DFT results

[DFT-HSE06] Ba3P2Se8 [No. 164]: calculated band gap Eg = 1.5 eV